DFT results

When orthorhombic Ca2NiRhZn (Imm2, no. 44) is calculated with r²SCAN, the formation energy per atom is -0.37 eV per atom. We ran r²SCAN+rVV10 on triclinic BaCu2SnSeS3 (P1, no. 1) and found that its formation energy per atom is -0.92 eV per atom. We ran r²SCAN on Al5O8 (P63mc) and found that its formation energy per atom is -3.07 eV per atom. We ran r²SCAN+rVV10 on Fe(OH)F (R3m) and found that its formation energy per atom is -1.62 eV per atom.